Computed values

With r²SCAN, we obtain for CuF6K2Mn (I4/mmm, tetragonal) a max. atomic moment of 3.92 Bohr magnetons, a Js of 0.34 T and an E(lowest non-FM order) − E(FM) of 71 meV per magnetic atom.